r2SCAN with spin–orbit coupling run on BiAuTe2 (R-3m) finished: valence spin splitting = 0.00 meV, valence spin splitting coefficient α = 0.00 eV Å, conduction spin splitting = 0.00 meV, conduction spin splitting coefficient α = 0.00 eV Å
r2SCAN with spin–orbit coupling run on IrTe6I3 (R-3c) finished: valence spin splitting = 0.00 meV, valence spin splitting coefficient α = 0.00 eV Å, conduction spin splitting = 0.00 meV, conduction spin splitting coefficient α = 0.00 eV Å
r2SCAN with spin–orbit coupling run on Na3PaGe2Se6 (C2/m) finished: valence spin splitting = 0.00 meV, valence spin splitting coefficient α = 0.00 eV Å, conduction spin splitting = 0.00 meV, conduction spin splitting coefficient α = 0.00 eV Å
r2SCAN with spin–orbit coupling run on NbO(N2H6)F5·H2O (Pnma) finished: valence spin splitting = 0.00 meV, valence spin splitting coefficient α = 0.00 eV Å, conduction spin splitting = 0.00 meV, conduction spin splitting coefficient α = 0.00 eV Å
r2SCAN with spin–orbit coupling run on CsTiSe2S (#2) finished: valence spin splitting = 0.00 meV, valence spin splitting coefficient α = 0.00 eV Å, conduction spin splitting = 0.00 meV, conduction spin splitting coefficient α = 0.00 eV Å
r2SCAN with spin–orbit coupling run on B1 indium nitride finished: valence spin splitting = 0.00 meV, valence spin splitting coefficient α = 0.00 eV Å, conduction spin splitting = 0.00 meV, conduction spin splitting coefficient α = 0.00 eV Å
r2SCAN with spin–orbit coupling run on double perovskite strontium zinc tungstate (#14) finished: valence spin splitting = 0.00 meV, valence spin splitting coefficient α = 0.00 eV Å, conduction spin splitting = 0.00 meV, conduction spin splitting coefficient α = 0.00 eV Å
r2SCAN with spin–orbit coupling run on Ba2AgAs (#225) finished: valence spin splitting = 0.00 meV, valence spin splitting coefficient α = 0.00 eV Å, conduction spin splitting = 0.00 meV, conduction spin splitting coefficient α = 0.00 eV Å
r2SCAN with spin–orbit coupling run on C12H16CaN12O16Rb2 (C2/m) finished: valence spin splitting = 0.00 meV, valence spin splitting coefficient α = 0.00 eV Å, conduction spin splitting = 0.00 meV, conduction spin splitting coefficient α = 0.00 eV Å
r2SCAN with spin–orbit coupling run on Ra2YNbO6 (#225) finished: valence spin splitting = 0.00 meV, valence spin splitting coefficient α = 0.00 eV Å, conduction spin splitting = 0.00 meV, conduction spin splitting coefficient α = 0.00 eV Å
r2SCAN with spin–orbit coupling run on RbThBS4 (#11) finished: valence spin splitting = 0.00 meV, valence spin splitting coefficient α = 0.00 eV Å, conduction spin splitting = 0.00 meV, conduction spin splitting coefficient α = 0.00 eV Å
r2SCAN with spin–orbit coupling run on V2O3(SeO3)2 (#14) finished: valence spin splitting = 0.00 meV, valence spin splitting coefficient α = 0.00 eV Å, conduction spin splitting = 0.00 meV, conduction spin splitting coefficient α = 0.00 eV Å
r2SCAN with spin–orbit coupling run on C13H12O4 (#4) finished: valence spin splitting = 0.00 meV, conduction spin splitting = 0.00 meV
r2SCAN with spin–orbit coupling run on AgAlSiO4 (#82) finished: valence spin splitting = 55 meV, conduction spin splitting = 0.00 meV
r2SCAN with spin–orbit coupling run on Cs2Rb2BeAs2 (#166) finished: valence spin splitting = 0.00 meV, valence spin splitting coefficient α = 0.00 eV Å, conduction spin splitting = 0.00 meV, conduction spin splitting coefficient α = 0.00 eV Å
r2SCAN with spin–orbit coupling run on C15H10ClFO2S (P-1) finished: valence spin splitting = 0.00 meV, valence spin splitting coefficient α = 0.00 eV Å, conduction spin splitting = 0.00 meV, conduction spin splitting coefficient α = 0.00 eV Å
r2SCAN with spin–orbit coupling run on RaPa2N4 (#227) finished: valence spin splitting = 0.00 meV, valence spin splitting coefficient α = 0.00 eV Å, conduction spin splitting = 0.00 meV, conduction spin splitting coefficient α = 0.00 eV Å
r2SCAN with spin–orbit coupling run on C12H10Br2Se2 (#4) finished: valence spin splitting = 25 meV, conduction spin splitting = 1 meV
r2SCAN with spin–orbit coupling run on C7H10N2O6 (#4) finished: valence spin splitting = 0.00 meV, conduction spin splitting = 0.00 meV
r2SCAN with spin–orbit coupling run on Cs3Mg2HgCl9 (P-3m1) finished: valence spin splitting = 0.00 meV, valence spin splitting coefficient α = 0.00 eV Å, conduction spin splitting = 0.00 meV, conduction spin splitting coefficient α = 0.00 eV Å
r2SCAN with spin–orbit coupling run on K2TeS4 (#12) finished: valence spin splitting = 0.00 meV, valence spin splitting coefficient α = 0.00 eV Å, conduction spin splitting = 0.00 meV, conduction spin splitting coefficient α = 0.00 eV Å
r2SCAN with spin–orbit coupling run on Rb2Li3F5 (#72) finished: valence spin splitting = 0.00 meV, valence spin splitting coefficient α = 0.00 eV Å, conduction spin splitting = 0.00 meV, conduction spin splitting coefficient α = 0.00 eV Å
r2SCAN with spin–orbit coupling run on Bi6UO12 (#148) finished: valence spin splitting = 0.00 meV, valence spin splitting coefficient α = 0.00 eV Å, conduction spin splitting = 0.00 meV, conduction spin splitting coefficient α = 0.00 eV Å
r2SCAN with spin–orbit coupling run on C17H19NO2 (#4) finished: valence spin splitting = 0.00 meV, conduction spin splitting = 0.00 meV
r2SCAN with spin–orbit coupling run on C14H8N2 (P21/c) finished: valence spin splitting = 0.00 meV, valence spin splitting coefficient α = 0.00 eV Å, conduction spin splitting = 0.00 meV, conduction spin splitting coefficient α = 0.00 eV Å
r2SCAN with spin–orbit coupling run on CsRbHfO3 (Cmcm) finished: valence spin splitting = 0.00 meV, valence spin splitting coefficient α = 0.00 eV Å, conduction spin splitting = 0.00 meV, conduction spin splitting coefficient α = 0.00 eV Å
r2SCAN with spin–orbit coupling run on C18H26Cl2N2 (#2) finished: valence spin splitting = 0.00 meV, valence spin splitting coefficient α = 0.00 eV Å, conduction spin splitting = 0.00 meV, conduction spin splitting coefficient α = 0.00 eV Å
r2SCAN with spin–orbit coupling run on Sr2Sn(OH)8 (P21/c) finished: valence spin splitting = 0.00 meV, valence spin splitting coefficient α = 0.00 eV Å, conduction spin splitting = 0.00 meV, conduction spin splitting coefficient α = 0.00 eV Å
r2SCAN with spin–orbit coupling run on aluminum thiophosphate (#23) finished: valence spin splitting = 4 meV, conduction spin splitting = 0.00 meV
r2SCAN with spin–orbit coupling run on UI2Br4 (#2) finished: valence spin splitting = 0.00 meV, valence spin splitting coefficient α = 0.00 eV Å, conduction spin splitting = 0.00 meV, conduction spin splitting coefficient α = 0.00 eV Å
r2SCAN with spin–orbit coupling run on HfZr2Ni4Sb4 (#121) finished: valence spin splitting = 5 meV, valence spin splitting coefficient α = 0.16 eV Å, conduction spin splitting = 4 meV, conduction spin splitting coefficient α = 0.09 eV Å
r2SCAN with spin–orbit coupling run on C5H2Br2S3 (#14) finished: valence spin splitting = 0.00 meV, valence spin splitting coefficient α = 0.00 eV Å, conduction spin splitting = 0.00 meV, conduction spin splitting coefficient α = 0.00 eV Å